Computed values

When CuYSSe (P3m1) is calculated with MS1, the unit cell volume is 87.42 Å³ and the number of atoms in the cell is 4.

When W2SiGe3 (Amm2) is calculated with PBE, the unit-cell volume is 179.9 Å³ and the number of formula units Z is 2.

We ran LDA on Y₂Sc₂GeBiTe₂ (P2/m) and found that its unit cell volume (Z = 1) is 205.0 Å³ and its volume per atom is 25.62 Å³.

We ran r2SCAN+rVV10 on MoNbC₂ (P6̄2m) and found that its unit-cell volume is 130.6 Å³, its number of formula units Z is 3 and its volume per atom is 10.88 Å³.

We ran MACE-MPA-0 (machine-learned potential) on InAuLaCa (F4̄3m) and found that its unit-cell volume (Z = 4) is 444.7 Å³ and its volume per atom is 27.79 Å³.

We ran PET-OMat-S+D3(BJ) (machine-learned potential) on VPO5 (P4/n) and found that its cell volume V (Z = 2) is 159.9 Å³ and its volume per atom is 11.42 Å³.

When InSbS₂ (P4/mmm) is calculated with LDA, the unit cell volume is 90.16 Å³ and the number of formula units Z is 1.

We ran PET-OMat-S (machine-learned potential) on Co4Ir2Ni3 (C2/m) and found that its unit cell volume is 210.9 Å³ and its number of atoms in the cell is 18.

When WRuN (P4/nmm) is calculated with LDA, the volume of the unit cell (6 atoms) is 66.58 Å³.

When K2MnI2Cl4 (I4/mmm) is calculated with PET-OMat-S (machine-learned potential), the unit cell volume is 576.9 Å³, the number of formula units Z is 2 and the volume per atom is 32.05 Å³.

We ran r²SCAN on MnCo5Tl6 (Cmmm) (remark: doubtful: it relaxed to a cell whose proportions differ from the given one's by over 8%) and found that its volume of the unit cell is 444.4 Å³ and its number of formula units Z is 2.

We ran AM05 on Cs₂SN₂ (R3̄m) and found that its unit cell volume (hexagonal axes) is 428.8 Å³ and its number of formula units Z is 3.

We ran PBEsol on ilmenite-type TiZnO₃ and found that its volume of the conventional unit cell (hexagonal axes, 30 atoms) is 307.9 Å³ and its volume per atom is 10.26 Å³.

We ran PET-OMAD-S (machine-learned potential) on SnTi₃ (I4/mmm) and found that its volume of the unit cell is 139.3 Å³, its number of atoms in the cell is 8 and its volume per atom is 17.42 Å³.

We ran r²SCAN on Hf₅ScN₆ (C2/m) and found that its unit cell volume (Z = 2) is 276.7 Å³.

When ilmenite-type NbLiO₃ is calculated with MACE-MPA-0 (machine-learned potential), the volume of the conventional unit cell (hexagonal axes) is 352.4 Å³, the number of atoms in the cell is 30 and the volume per atom is 11.75 Å³.